First-principles data

compound, symmetry, system, theory, remark, result
O9V2Zn4, P2_1, "F incorporated on the O sublattice (F_O), site 2a at 0.01 0.18 0.08", r2SCAN with HSE06 band edges, -, emission FWHM at 300 K for hole capture in charge state 0 0.71 eV
Cu2InAlTe4, I-4, Si on Al's site, r2SCAN+rVV10 with HSE06 band edges, -, emission FWHM at 300 K for hole capture in charge state 0 0.24 eV
La4Zr3O12, P1, "Ni on Zr's site, site 1a at 0.84 0.7 0.46", r2SCAN with HSE06 band edges, -, free-to-bound emission linewidth at 300 K (electron capture in charge state -1) 0.74 eV
AgCuS, Pnma, Co incorporated on the Cu sublattice (Co_Cu), r2SCAN with HSE06 band edges, -, free-to-bound emission linewidth at 300 K (electron capture in charge state +1) 0.26 eV
Au2O4Sr, I4_1/a, F incorporated on the O sublattice (F_O), r2SCAN with HSE06 band edges, further charges may be stable, emission FWHM at 300 K for hole capture in charge state 0 0.48 eV
4H-CSi, -, "H incorporated on the C sublattice (H_C), site 2a at 0 0 0.19", r2SCAN with HSE06 band edges, further charges may be stable, emission FWHM at 300 K for hole capture in charge state 0 0.46 eV
orthorhombic O3SrZr, Pnma, Li incorporated on the Sr sublattice (Li_Sr), DD-RSH-CAM, -, free-to-bound emission linewidth at 300 K (electron capture in charge state 0) 0.76 eV
RbZn4(BO3)3, P2/c, "Zn vacancy, site 4g at 0.49 0.15 0.12", r2SCAN with HSE06 band edges, further charges may be stable, free-to-bound emission linewidth at 300 K (electron capture in charge state -1) 0.79 eV
HfSiO4, I41/amd, O vacancy, r2SCAN with HSE06 band edges, further charges may be stable, free-to-bound emission linewidth at 300 K (electron capture in charge state +1) 0.79 eV
F6HfLi2, P-31m, Al incorporated on the Hf sublattice (Al_Hf), r2SCAN with HSE06 band edges, further charges may be stable, free-to-bound emission linewidth at 300 K (electron capture in charge state 0) 1.11 eV
Al2O5Sr2, Ima2, "missing O atom (V_O), site 8c at 0.01 0.75 0.25", r2SCAN with HSE06 band edges, further charges may be stable, emission FWHM at 300 K for hole capture in charge state +1 0.74 eV
ferroelectric orthorhombic HfO2, -, native Hf interstitial (Hf_i), DFT-HSE06, -, emission FWHM at 300 K for hole capture in charge state +3 0.71 eV